Computed values

* C7H4O2SZn (C2/c): r²SCAN+rVV10 unit cell volume 1399 Å³, number of formula units Z 8, volume per atom 11.66 Å³
* Ta3Mo3N4 (P4mm): DFT-PBE conventional cell volume (10 atoms) 117.2 Å³
* ZrNbSe2Te2 (C2/m): r²SCAN+D3(BJ) volume of the conventional unit cell (12 atoms) 313.0 Å³
* TaMo2SnSe3S5 (P3m1): DFT (LDA) volume of the unit cell (12 atoms) 230.8 Å³
* Li3BiS4 (P63/mmc): r²SCAN+rVV10 conventional cell volume 297.9 Å³, number of atoms in the cell 16
* TiV5CrMo (Immm): DFT (r2SCAN) volume of the conventional unit cell 218.6 Å³, number of formula units Z 2
* Lu2Pd2Sn (P4/mbm): DFT (r2SCAN) volume of the unit cell (10 atoms) 207.4 Å³
* Sc3Zr (P-6m2): PET-OMAD-S (machine-learned potential) unit cell volume (Z = 1) 92.80 Å³, volume per atom 23.20 Å³
* VW (Pm-3m): DFT (r2SCAN) unit cell volume (2 atoms) 28.82 Å³, volume per atom 14.41 Å³
* Rb2SiF6 (Fm-3m): DFT (r2SCAN) unit cell volume 589.7 Å³, number of atoms in the cell 36
* K2TaNbO6 (Fm-3m): RPBE unit cell volume 533.7 Å³, number of formula units Z 4
* Ca3ScNSb2 (Immm): hybrid DFT (HSE06) unit cell volume (14 atoms) 339.9 Å³
* SnTaNbO6 (Cm): DFT (r2SCAN) unit cell volume (18 atoms) 267.7 Å³
* MnP-type PtSi: PET-OMAD-S (machine-learned potential) unit-cell volume 119.0 Å³, number of atoms in the cell 8, volume per atom 14.87 Å³
* Ni6InSb (P-6m2): hybrid DFT (HSE06) cell volume V 99.78 Å³, number of formula units Z 1
* ordered In0.5Ga0.25Al0.25Sb (P-4m2): PET-OMat-S+D3(BJ) (machine-learned potential) conventional cell volume 255.0 Å³, number of atoms in the cell 8, volume per atom 31.88 Å³
* rock-salt ScP (Fm-3m): TM unit cell volume 147.8 Å³, number of formula units Z 4, volume per atom 18.48 Å³
* Ta2Zn3Al14Si (R-3m): DFT (r2SCAN) unit cell volume (hexagonal axes, Z = 3) 940.8 Å³, volume per atom 15.68 Å³
* NaAgCaSnS4 (I-4): MACE-MPA-0 (machine-learned potential) volume of the unit cell (16 atoms) 445.9 Å³
* SnPt2SSe5 (Cm): PBE+D3(BJ) cell volume V (18 atoms) 382.7 Å³
* Au2In2Sb (P-3m1): DFT-PBEsol cell volume (Z = 1) 117.5 Å³
* NbTa7Mo (Imm2): hybrid DFT (HSE06) conventional cell volume 319.3 Å³, number of atoms in the cell 18, volume per atom 17.74 Å³
* Sc8ZrN6 (R-3): hybrid DFT (HSE06) volume of the unit cell (hexagonal axes) 634.8 Å³, number of formula units Z 3
* Ca2PdGa5 (Cmcm): DFT (r2SCAN) volume of the conventional unit cell (Z = 4) 641.6 Å³